DFT results

TaCl3 (space group C2/m) by SCAN -> conventional cell volume 378.4 Å³, number of atoms in the cell 16
Hf3ZrO8 (space group Pmmm, #47) by PBEsol -> unit cell volume 127.4 Å³, number of formula units Z 1
BaTeS2 (space group P4mm) by HSE12s -> unit cell volume (4 atoms) 113.0 Å³
LuCuAl (space group P63/mmc) by BEEF-vdW -> volume of the conventional unit cell (6 atoms) 113.5 Å³
Ga2Te5 (space group C2/m) by r²SCAN+D4 -> unit cell volume (Z = 2) 453.9 Å³
HfZr3O8 (space group P-4m2) by PBEsol -> conventional cell volume (12 atoms) 131.9 Å³
Ga3AlP2Sb2 (space group Fmm2) by PET-OMat-S (machine-learned potential) -> unit cell volume (64 atoms) 1614 Å³, volume per atom 25.23 Å³
Sr2ZrTiO6 (space group I4/m) by MACE-MPA-0 (machine-learned potential) -> volume of the conventional unit cell (20 atoms) 266.3 Å³